Calculated properties

Crystal; Symmetry; Case; Method; Remark; Result
KAuCO3; Ibca, orthorhombic; -; r²SCAN shifted to the HSE06 gap; -; "refractive index along the a axis at 589 nm 2.06; nb(589 nm) 2.16; refractive index nc at 589 nm 1.97"
Heusler Ru2TiSn; -; H_i; r²SCAN with HSE06 band edges; -; "number of unpaired spins in charge state +1 0.00; number of unpaired spins in charge state 0 1"
Rb4Mn3F10; I4/mmm, tetragonal; -; r²SCAN+U; -; "density-of-states mass of conduction electrons 0.51 m₀; effective density of states in the conduction band at 300 K 9.2e+18 cm⁻³; energy separation to the next conduction band of the same spin 0.57 eV; hole effective mass 43 m₀; mh* (DOS) 17 m₀; effective valence band density of states (300 K) 1.8e+21 cm⁻³"
MgCo2(PO4)2; P21/c, monoclinic; -; DFT-HSE06; -; calculated electronic band gap 4.94 eV
Sc3RhN; Cmcm, orthorhombic; -; DFT-r2SCAN; -; "distance to the convex hull 99 meV per atom; E_coh 5.68 eV per atom; mass per unit volume 5.18 g/cm³"
Zr3Cu4Si6; I4/mmm, tetragonal; -; DFT-r2SCAN; -; "phonon free energy Fph(50 K) 43 meV per atom; phonon free energy Fph(100 K) 42 meV per atom; phonon free energy Fph(200 K) 29 meV per atom; phonon free energy Fph(298 K) 7 meV per atom; phonon free energy Fph(600 K) -101 meV per atom; phonon free energy Fph(1000 K) -303 meV per atom"
SrYAgTe3; Cmcm, orthorhombic; -; DFT-PBEsol; doubtful; total (electronic + ionic) dielectric constant 19.1
Ag4Pd4Au2Po4Te7; C2/m, monoclinic; -; r²SCAN+rVV10; -; magnetic moment 0.00 Bohr magnetons per atom
Pd7Pt; Fm-3m, cubic; -; r²SCAN + spin-orbit coupling; -; spin magnetisation 0.37 T
MoCr22C6; Fm-3m, cubic; -; DFT-r2SCAN; -; "principal EFG component Vzz at the Mo site 1.60 ×10²¹ V/m²; asymmetry parameter η of the Mo EFG tensor 0.90; magnitude of the Mo quadrupole coupling constant 0.850 MHz; highest-frequency Mo NQR line 0.229 MHz; principal EFG component Vzz at the C site 0.64 ×10²¹ V/m²; asymmetry parameter η of the C EFG tensor 0.31"
Ni3Sn2; R-3m; -; DFT-r2SCAN; -; "absorptive part of the interband relative permittivity at 0.5 eV 61; absorptive part of the interband relative permittivity at 0.75 eV 64; absorptive part of the interband relative permittivity at 1 eV 51; absorptive part of the interband relative permittivity at 1.25 eV 48; absorptive part of the interband relative permittivity at 1.5 eV 34; absorptive part of the interband relative permittivity at 2 eV 15"
VAu; P4/mmm, tetragonal; -; DFT-PBEsol; -; bulk elastic modulus 202 GPa
ordered MgAl0.5In1.5O4; R-3m, rhombohedral; constrained to the Mg2AlGa3O8 lattice; DFT-PBEsol; -; total (electronic + ionic) dielectric constant 7.8
C22H20N2O8; P-1, triclinic; -; r²SCAN+rVV10; -; "elastic modulus c44 11.6 GPa; elastic modulus c55 10.8 GPa; elastic modulus c66 12.0 GPa; elastic modulus c14 -4.5 GPa; elastic modulus c15 -1.5 GPa; elastic modulus c16 -5.4 GPa"
Na2CuAs; Cmcm, orthorhombic; n-type conduction; r²SCAN + spin-orbit coupling; The undoped crystal's own electrons and holes change the coefficient by 10 μV/K or more up to 10¹⁸ per cm³ at 900 K, and the second set's often at heavier doping and lower temperature too. Those values hang on the gap, and on giving electrons and holes the same relaxation time. r2SCAN usually makes a gap too narrow. HSE06 gives these bands a gap of 1.27 eV; "Seebeck coefficient S at T = 600 K and doping concentration 1e+18 cm⁻³ -542 μV/K; Seebeck coefficient S at T = 600 K and doping concentration 1e+19 cm⁻³ -349 μV/K; Seebeck coefficient S at T = 600 K and doping concentration 1e+20 cm⁻³ -180 μV/K; Seebeck coefficient S at T = 600 K and doping concentration 1e+21 cm⁻³ -66 μV/K"
Gd2S3-type Y2O3; -; Mg_Y, Wyckoff position 4c at (0.18, 0.25, 0.2); DFT-HSE06; -; "charge-state transition level (1+/1-) referenced to the VBM 0.74 eV; charge-state transition level (1+/1-) under the CBM 3.54 eV"
SrAu2Al5; Immm, orthorhombic; -; PBEsol + spin-orbit coupling; -; "plasma frequency along the a axis 5.3 eV; plasma energy ħω_p in the b direction 4.1 eV; Drude plasma energy ħω_p in the c direction 4.2 eV"
Ba2Sr2Ca3; P-1; (100) surface, 7.7 Å film; SOGGA; -; E_vac − EF 2.48 eV
defect chalcopyrite CdAl2Te4; -; Te_i, in the growth limit that most favours this defect; r²SCAN+rVV10 with HSE06 band edges; further charges may be stable; formation energy ΔEf with the Fermi level at the center of the bandgap 2.08 eV
face-centered cubic Au(111)/cubic Cs2TeCl6(111) stack; -; -; r²SCAN+rVV10; -; "minimum distance across the interface d_min 3.30 Å; interfacial dipole energy 0.798 eV"
Hf2NiGe; P21/m, monoclinic; -; DFT-r2SCAN; -; "elastic modulus c11 296 GPa; elastic modulus c12 97.8 GPa; elastic modulus c13 88.3 GPa; elastic modulus c22 228 GPa; elastic modulus c23 140 GPa; elastic modulus c33 208 GPa"
Ba4PuRu3O12; R-3m, rhombohedral; -; r²SCAN+U; -; electronic DOS at the Fermi energy 0.14 per eV per atom
ScIn3O4Cl2Br2; Fmm2, orthorhombic; -; MACE-MPA-0+D3(BJ) (machine-learned potential); -; volume per atom 20.9 A^3/atom
Nd4MgIr; F-43m, cubic; (331) face; DFT-r2SCAN; perhaps lowered by a distortion; surface energy γ 1.02 J/m2
HfVSe2Te2; P-6m2, hexagonal; -; rVV10; -; E_f -0.52 eV per atom
InGaPSb; P21/m; -; DFT-PBEsol; -; softest optical mode frequency at q = 0 (negative if unstable) 19.25 cm^-1
Mg2ZnAl; P63/mmc; -; DFT-PBEsol; -; average DOS within approximately ±0.2 eV of the Fermi level 0.367 states/eV per atom
Ti6Sn2Si; P-62m; -; DFT-r2SCAN; -; "elastic modulus c11 215 GPa; elastic modulus c12 82.8 GPa; elastic modulus c13 90.4 GPa; elastic modulus c33 149 GPa; elastic modulus c44 77.2 GPa"
2D heterostructure CdI2/GaSe; -; -; r²SCAN+rVV10; -; "interfacial binding energy (Eb) 10.41 meV Å⁻²; vertical distance between the layers 3.717 Å; interface dipole potential step -0.032 eV"
CdIn2GeAs4; I-42m, tetragonal; -; HSE06 + spin-orbit coupling; -; "undoped Seebeck coefficient at 300 K -587 μV/K; undoped Seebeck coefficient at 600 K -298 μV/K; undoped Seebeck coefficient at 900 K -195 μV/K"
La2WO6; P212121, orthorhombic; -; DFT-r2SCAN; -; "O rms displacement from equilibrium along a, ⟨u_a²⟩^(1/2), at 298 K 0.097 Å; rms displacement of O along the b axis at 298 K 0.098 Å; u_rms of O along c at 298 K 0.093 Å"
BaFe2Ga9; P6/mmm, hexagonal; -; DFT-r2SCAN; -; "Bader volume averaged over Ba sites 26.3 Å³; Bader volume averaged over Fe sites 13.3 Å³; Bader volume averaged over Ga sites 17.8 Å³"